Task: estimate the DFT-r2SCAN result for a HgS2(001) slab (C2/c, No. 15).
Answer: surface formation energy 0.11 J/m2

Task: estimate the DFT-HSE06 result for Ag2TlPO4 (I-42m, No. 121).
Answer: calculated electronic band gap 3.24 eV

Task: estimate the DFT-r2SCAN result for CaBiGaO4 (Cmcm, No. 63).
Answer: Vzz(Ca) -3.14 ×10²¹ V/m², η of the EFG at Ca 0.20, Ca NQCC (absolute value) 3.10 MHz, highest Ca NQR frequency 0.661 MHz, Vzz(Bi) 29.9 ×10²¹ V/m² and η of the EFG at Bi 0.61

Task: estimate the DFT-r2SCAN result for MgZnAl (P-62m, No. 189).
Answer: 3d orbital population per Zn atom (occupied states) 9.9, occupied Zn 3d band center relative to the Fermi level -7.82 eV, 3p orbital population per Al atom (occupied states) 3.1 and occupied Al 3p band center relative to the Fermi level -3.39 eV